{"compound": "Ag₂O₃", "space_group": "#43", "method": "r²SCAN", "mean static permittivity": 13.0, "mean polar phonon [meV]": 62, "mean phonon [meV]": 42}
{"compound": "CdCu₂SiTeS₃", "space_group": "#8", "method": "r²SCAN", "mean static permittivity": 10.6, "mean polar phonon [meV]": 28, "mean phonon [meV]": 25}
{"compound": "wurtzite GaAs", "space_group": "#186", "method": "r²SCAN", "mean static permittivity": 12.9, "mean polar phonon [meV]": 36, "mean phonon [meV]": 22, "measured": "GaAs (cubic, F-43m): static permittivity 13.1"}